DFT results

According to r²SCAN+rVV10, the (100) surface of Mg4Cd3ZnTe8 in P-4 has a surface energy σ of 0.5 J m-2.

At the r2SCAN level, monoclinic BaIn₄ in C2/m, no. 12 shows a color coordinate L* of 83, a colour parameter a* of 0.00, a b* (CIELAB color) of -3 and a CIELAB chroma C* of 3.